According to r2SCAN, niobium molybdenum carbide (NbMo₃C₄) in Fmm2 has a density of electronic states g(E) within roughly 0.2 eV on either side of the Fermi level of 0.353 states/eV per atom.

At the LDA level, a sheet of zirconium molybdenum telluride (ZrMoTe₄) in Cm (1 layer) (remark: doubtful: the average over energy may be far from the value at the Fermi level itself, and can even change the other way) shows a density of electronic states g(E) within roughly 0.2 eV on either side of the Fermi level of 0.797 states/eV per atom.

At the PBEsol level, MoCr2Ge in Ama2 (-3% biaxial strain in the (010) plane, other dimensions held) shows a density of electronic states g(E) within roughly 0.2 eV on either side of the Fermi level of 0.650 states/eV per atom, a total energy per atom referenced to zero strain of 46.97 meV atom⁻¹ and an average in-plane stress (tensile positive) of -20.88 GPa.

At the HSE06 level, intermetallic Co₃CuNi₄ in P2/m shows a density of electronic states g(E) within roughly 0.2 eV on either side of the Fermi level of 0.255 states/eV per atom, a spin polarization near the Fermi level of -15.83 % and a largest on-site spin moment of 2.150 μ_B.